Calculated properties

BaTl₄ in C2/m, no. 12 | r2SCAN meta-GGA | reflectance (λ = 450 nm) 66 % | reflectance (λ = 550 nm) 64 % | reflectance (λ = 633 nm) 65 % | reflectance (λ = 650 nm) 65 %
Ga7AlSb8 in F-43m, electrons | HSE06+SOC | highest power factor normalised by the relaxation time at 300 K 9.3 ×10¹⁰ W/(m K² s) | highest power factor normalised by the relaxation time at 600 K 35 ×10¹⁰ W/(m K² s) | highest power factor normalised by the relaxation time at 900 K 72 ×10¹⁰ W/(m K² s)
Cu₂S₃ in R-3m, no. 166 | rVV10 | DOS within ~0.2 eV of E_F 0.668 states/eV per atom
Ti2SnC MAX phase in P63/mmc, (10-10) surface | r2SCAN meta-GGA | surface energy γ 1.56 J/m2
Ag₆PbBr₈ in Fm-3m, no. 225 | r²SCAN+rVV10 | total magnetic moment per atom 0.00 μB per atom
MoO3-II in P21/m, interstitial Li | r²SCAN+rVV10 with HSE06 band edges (remark: further charges may be stable) | photoluminescence linewidth at 300 K for recombination of a valence-band hole with the defect in charge state 0 0.57 eV
MgAu₆Ge₂ in C2/m, no. 12 | r2SCAN meta-GGA | 5d orbital population per Au atom (occupied states) 9.7 | mean energy of the filled gold 5d states measured from the Fermi level -4.70 eV | 4s orbital population per Ge atom (occupied states) 1.8 | mean energy of the filled germanium 4s states measured from the Fermi level -8.33 eV | 4p orbital population per Ge atom (occupied states) 2.8 | mean energy of the filled germanium 4p states measured from the Fermi level -4.10 eV
Ca₂MgSb₂ in Cmc2₁, no. 36 | r²SCAN+rVV10 | distance to the convex hull 0.0 meV atom⁻¹ | cohesive energy per atom 3.43 eV per atom | ρ 3.90 g/cc | E_form (SOC) -1.065 eV per atom
Ag₂GeS₃ in Cmc2₁, no. 36 | r2SCAN meta-GGA (remark: signs depend on the cell's orientation) | EO coefficient r51 4.87 pm/V | EO coefficient r33 -4.47 pm/V | EO coefficient r13 4.09 pm/V | EO coefficient r23 3.65 pm/V | EO coefficient r42 3.02 pm/V
BaSr₃Zn₄In₄ in Pm, no. 6 | r2SCAN meta-GGA | theoretical band gap 0.00 eV
CsCrP₂O₇ in P2₁/c, no. 14, at T = 300 K | r²SCAN+U | intragranular κ_lat along the a axis (grain size 100 nm) 1.4 W/mK | κ_L along b in a single 100 nm grain 1.3 W/mK | lattice thermal conductivity κ_L of an individual 100 nm crystallite along the c axis 1.6 W/mK
Ba8RhP3Br4 in R-3m | r²SCAN+rVV10 shifted to the HSE06 gap | theoretical absorption edge offset above E_g 0.15 eV | E_onset (direct absorption, α = 10/μm) 2.15 eV | α_direct at λ = 589 nm 5.2 per μm | ideal solar cell efficiency for a 0.5 μm thick absorber with direct absorption only 19.8 %
Li(NH₃)BH₄ in Pnma, no. 62, N-site vacancy | r²SCAN+rVV10 with HSE06 band edges | (−1/+1) defect level above the top of the valence band 4.39 eV | (−1/+1) defect level below the bottom of the conduction band 2.99 eV
VGeSi in P3₂12, no. 153 | r2SCAN meta-GGA | vanadium site moment 0.30 μ_B
AgMgCrF6 in P-31c | r²SCAN+U | C11 113 GPa | C12 62.4 GPa | C13 41.4 GPa | C33 53.2 GPa | C44 15.8 GPa | C15 5.7 GPa
BaYCuTe3 in P21/m | HSE06 hybrid DFT | theoretical band gap 1.03 eV
KGaH₂ in Cmcm, no. 63 | DFT-LDA (remark: doubtful: it includes the strain energy of another functional's geometry) | formation enthalpy -0.38 eV per atom
MgAl2SiN4 in I-42m | HSE06 hybrid DFT | theoretical minimum direct band gap 4.69 eV
CuInSiSe₄ in I-4, no. 82, at T = 600 K | r²SCAN+rVV10 | 50% quantile of the κ_L-weighted phonon frequency distribution for a 100 nm grain size 38 cm^-1 | 90% quantile of the κ_L-weighted phonon frequency distribution for a 100 nm grain size 64 cm^-1
Li5InCl8 in F-43m | r²SCAN+SOC | spin splitting ΔE_VB 0.00 meV | conduction band spin-splitting energy 0.00 meV
MgPSe₃/MoSi₂N₄ bilayer | r²SCAN+rVV10 | binding energy between the layers 15.33 meV Å⁻² | interface spacing 3.426 angstrom | interface dipole Δ 0.085 eV
Co₅Ni in P4/mmm, no. 123 | SevenNet-0 (machine-learned potential) | lowest zone-center optical phonon frequency (negative if imaginary) 87.40 cm^-1
Cs₂RbMn₂Cl₇ in I4/mmm, no. 139 | r²SCAN+U+rVV10 | 3p orbital population per Cl atom (occupied states) 5.7 | DOS-weighted average of E − E_VBM over occupied Cl 3p states -1.76 eV
NbWSe₃Te in P3m1, no. 156, neutral Se-site vacancy (site 2 of 6), 48-atom simulation cell, with respect to the elemental phases | rVV10 | E_f 3.50 eV